Calculated properties

According to DFT-r2SCAN, GdGaGe2O7 [P21/c] has a net moment of 7.00 μB/formula unit. At the r2SCAN+rVV10 level, BaSb$_2$Se$_4$ [P2$_1$/c, no. 14] shows a magnetic moment per formula unit of 0.00 μB. At the DFT-r2SCAN level, LiMnCrS3 [R3c] shows a total spin moment of 3.0 μB/formula unit. At the DFT-PBEsol level, MnTe2 [Pnnm] shows a magnetic moment of 0.00 μB/formula unit. At the DFT-r2SCAN level, Na$_2$AmO$_2$(BO$_3$) [Cmcm, no. 63] shows a magnetic moment of 0.00 μB/formula unit. At the DFT-r2SCAN level, Zn$_{10}$Ni$_3$O$_{16}$ [C2/m, no. 12] shows a total spin moment of 0.00 μB per formula unit. According to r2SCAN+rVV10, ThCu2As2 [P-3m1] has a net magnetisation of 0.00 μB per formula unit. At the DFT-r2SCAN level, GdZnGe [P63/mmc] shows a total spin moment of 0.00 μB per formula unit.